Computed values

PBEsol+D3 predicts that CdAlGaSe4 (space group I-4) has a volume of the conventional unit cell of 341.5 Å³, a number of atoms in the cell of 14 and a volume per atom of 24.39 Å³.
revPBE+D3 gives CsCl-type YAu a volume of the conventional unit cell of 44.48 Å³ and a number of atoms in the cell of 2.
r2SCAN meta-GGA predicts that SrLa2Zn (space group P4mm) has a volume of the conventional unit cell (4 atoms) of 140.8 Å³.
r2SCAN meta-GGA gives Sn2Si4CGe5 (space group P1) a volume of the conventional unit cell (Z = 1) of 255.8 Å³.
r2SCAN meta-GGA gives SrLaN (space group P4/nmm) a volume of the conventional unit cell (6 atoms) of 184.0 Å³ and a volume per atom of 30.66 Å³.
r2SCAN+U gives TbVO3 (space group Pnma) a volume of the conventional unit cell of 227.0 Å³ and a number of atoms in the cell of 20.
optB88-vdW gives LaIrGe3 (space group I4mm) a volume of the conventional unit cell of 207.0 Å³, a number of formula units Z of 2 and a volume per atom of 20.70 Å³.
rigid-ion Morse (force field) predicts that TiSn3O8 (space group Immm) has a volume of the conventional unit cell (Z = 2) of 278.2 Å³.
MACE-MPA-0+D3(BJ) (machine-learned potential) predicts that In5GaAs5P (space group Pm) has a volume of the conventional unit cell of 326.7 Å³ and a number of atoms in the cell of 12.
PET-OMAD-S (machine-learned potential) predicts that Ag2CaCl4 (space group C2/m) has a volume of the conventional unit cell of 349.9 Å³ and a number of atoms in the cell of 14.
HSE06 hybrid DFT predicts that In4GeP2Te (space group I-42m) has a volume of the conventional unit cell of 463.5 Å³ and a number of atoms in the cell of 16.
r2SCAN meta-GGA predicts that MnFe6Al3 (space group P21/m) has a volume of the conventional unit cell of 250.6 Å³ and a number of formula units Z of 2.
HSE06 hybrid DFT predicts that Cu2NiSiS3Te (space group Cm) has a volume of the conventional unit cell (Z = 2) of 315.7 Å³.
r2SCAN meta-GGA gives BaPd2O4 (space group I41/a) a volume of the conventional unit cell of 409.1 Å³ and a number of formula units Z of 4.
r2SCAN meta-GGA gives Rh5PbSb3 (space group Cmcm) a volume of the conventional unit cell of 720.0 Å³ and a number of atoms in the cell of 36.
r2SCAN meta-GGA predicts that GdMgAg2 (space group Fm-3m) has a volume of the conventional unit cell of 344.6 Å³, a number of formula units Z of 4 and a volume per atom of 21.54 Å³.
r2SCAN meta-GGA gives ordered WGe0.5Si0.5O4 (space group C2/m) a volume of the conventional unit cell (24 atoms) of 235.5 Å³.
DFT-LDA predicts that Fe3CoB2 (space group Fmm2) has a volume of the conventional unit cell (Z = 4) of 198.1 Å³.
DFT (PBEsol) predicts that SrMnInP (space group P4/nmm) has a volume of the conventional unit cell (8 atoms) of 176.3 Å³ and a volume per atom of 22.03 Å³.
DFT (PBEsol) predicts that TiNb3CrN5 (space group Imm2) has a volume of the conventional unit cell (20 atoms) of 197.5 Å³ and a volume per atom of 9.874 Å³.
optPBE-vdW predicts that Ag2Te3 (space group R-3m) has a volume of the conventional unit cell (hexagonal axes) of 402.9 Å³, a number of formula units Z of 3 and a volume per atom of 26.86 Å³.
r2SCAN meta-GGA gives Cs2Sn(PO4)2 (space group P-3) a volume of the conventional unit cell (Z = 1) of 227.1 Å³ and a volume per atom of 17.47 Å³.
r2SCAN+rVV10 gives RbTl2TmCl6 (space group R-3) a volume of the conventional unit cell (hexagonal axes) of 968.4 Å³, a number of formula units Z of 3 and a volume per atom of 32.28 Å³.
DFT (PBEsol) gives ZnIn2GeO6 (space group P4/mmm) a volume of the conventional unit cell of 109.1 Å³ and a number of atoms in the cell of 10.